First-principles data

Q: What does r2SCAN+U give for Ba7BiCu4Ir4O24 (P1)?
A: The unit cell volume is 534.8 Å³ and the number of atoms in the cell is 40.

Q: What does MACE-MPA-0 (machine-learned potential) give for Bi4O7 (P-1)?
A: The unit cell volume is 354.0 Å³ and the number of atoms in the cell is 22.

Q: What does r2SCAN+U give for BaNiAs2O7 (P-1)?
A: The unit cell volume is 308.4 Å³ and the number of formula units Z is 2.

Task: estimate the r2SCAN+rVV10 result for ScRh5 (Cmmm).
Answer: unit cell volume 172.0 Å³ and number of formula units Z 2

Q: What does r2SCAN+U give for cubic double perovskite Sr2CrSbO6?
A: The unit cell volume (Z = 4) is 490.8 Å³.

Task: estimate the revPBE+D3 result for OsGe2 (C2/m).
Answer: unit cell volume 184.7 Å³ and number of atoms in the cell 12

Q: What does r2SCAN+U give for K2NiPdF6 (Fm-3m)?
A: The unit cell volume is 566.4 Å³ and the number of atoms in the cell is 40.

Task: estimate the HSE06 result for Pt4Pd3Si (I4/mmm).
Answer: unit cell volume (16 atoms) 233.6 Å³ and volume per atom 14.60 Å³

Q: What does GGA-PBEsol give for RuO2 (Pa-3)?
A: The unit cell volume is 111.4 Å³, the number of formula units Z is 4 and the volume per atom is 9.285 Å³.

Q: What does SCAN+rVV10 give for TaWMo2S8 (P3m1)?
A: The unit cell volume (Z = 1) is 220.5 Å³.

Task: estimate the HSE06 result for Pb3SiGe4 (Pmm2).
Answer: unit cell volume 230.3 Å³ and number of atoms in the cell 8

Task: estimate the PBEsol+D4 result for ordered Cs0.5Rb0.5H (R3m).
Answer: unit cell volume (hexagonal axes) 318.0 Å³, number of atoms in the cell 12 and volume per atom 26.50 Å³

Task: estimate the r2SCAN+rVV10 result for CaY2Te3 (P-3m1).
Answer: unit cell volume (6 atoms) 178.7 Å³

Q: What does GGA-PBEsol give for SrYMg4Ir2 (Amm2)?
A: The unit cell volume (Z = 2) is 352.0 Å³ and the volume per atom is 22.00 Å³.

Q: What does mBEEF give for RbK2Cl3 (P-3m1)?
A: The unit cell volume (Z = 1) is 200.7 Å³.

Q: What does GGA-PBE give for Cs2MgH4 (I4/mmm)?
A: The unit cell volume is 282.5 Å³, the number of atoms in the cell is 14 and the volume per atom is 20.18 Å³.